First-principles data

Formula, Space group, Theory, Result
Zr2TaC2, C2/c, r²SCAN, % change in a per 1% change in cell volume 0.28; axial strain ε_b (%) at a volume strain of 1% 0.43; Δc/c_0 in percent at a ΔV/V_0 of 1% 0.28
CuAu-ordered GaAlN2, P-4m2, r²SCAN, % change in a per 1% change in cell volume 0.33; Δc/c_0 in percent at a ΔV/V_0 of 1% 0.33
Zr5Si4, P4_12_12, r²SCAN, % change in a per 1% change in cell volume 0.32; Δc/c_0 in percent at a ΔV/V_0 of 1% 0.37
MgMnO3 ilmenite, -, r2SCAN+U, % change in a per 1% change in cell volume 0.29; Δc/c_0 in percent at a ΔV/V_0 of 1% 0.41
Sr2TiO4, P2_1/c, r²SCAN, % change in a per 1% change in cell volume 0.36; axial strain ε_b (%) at a volume strain of 1% 0.29; Δc/c_0 in percent at a ΔV/V_0 of 1% 0.39
SrPdIn, Pnma, r²SCAN, % change in a per 1% change in cell volume 0.39; axial strain ε_b (%) at a volume strain of 1% 0.31; Δc/c_0 in percent at a ΔV/V_0 of 1% 0.30
VAs, Cmcm, r²SCAN, % change in a per 1% change in cell volume 0.38; axial strain ε_b (%) at a volume strain of 1% 0.54; Δc/c_0 in percent at a ΔV/V_0 of 1% 0.08